r²SCAN run on BaCu2S3SeSi (P1, No. 1) finished: highest linear electro-optical (Pockels) coefficient = 3.26 pm/V, maximum electro-optic figure of merit n³r = 42.5 pm/V, maximum electro-optic figure of merit n³r/ε (ε along the field) = 4.29 pm/V
r2SCAN+rVV10 run on Se2TeY2 (Immm, No. 71) finished: K/μ = 1.81, longitudinal elastic wave velocity (vl) = 3.95 km/s, vt = 2.23 km/s, average sound velocity = 2.48 km/s, ΘD = 233 K, κph,min = 0.47 W/(m K)
r2SCAN with HSE06 band edges run on Bi2O3 (P-42_1c, No. 114), point defect V_O, 8e site, x = 0.18, y = 0.21, z = 0.55, in the growth limit that most favours the defect (remark: further charges may be stable) finished: defect formation energy ΔHD,q (q = +2, EF = EV) = -3.79 eV, defect formation energy ΔHD,q (q = 0, EF = EV) = 1.34 eV
WC run on HfZr4In (P4/mmm) finished: D(E) averaged from about 0.2 eV below to about 0.2 eV above EF = 1.144 states/eV per atom
r2SCAN shifted to the HSE06 gap run on CuO4P (I-4, No. 82) finished: refractive index for 589 nm light polarised normal to the c axis = 3.48, refractive index along the c axis at 589 nm = 2.95
r²SCAN run on BrLaO4W (C2/m, No. 12) finished: occupation n_5d per La atom = 1.1, mean energy of the filled lanthanum 5d states measured from the valence band edge = -3.60 eV, occupation n_4f per La atom = 0.2, mean energy of the filled lanthanum 4f states measured from the valence band edge = -2.71 eV, occupation n_5d per W atom = 3.1, mean energy of the filled tungsten 5d states measured from the valence band edge = -5.09 eV
r²SCAN run on AuV7 (I4/mmm, No. 139) (remark: metallic, and in good metals electrons carry most of the heat) finished: K/μ = 2.51, longitudinal elastic wave velocity (vl) = 5.66 km/s, vt = 2.89 km/s, average sound velocity = 3.23 km/s, ΘD = 403 K, κph,min = 1.1 W/(m K)
spin-polarised G₀W₀@r2SCAN run on 3R-CuFeO2, start: r²SCAN finished: energy separation from the CBM up to the lowest empty d state in one-shot GW on r2SCAN = 0.00 eV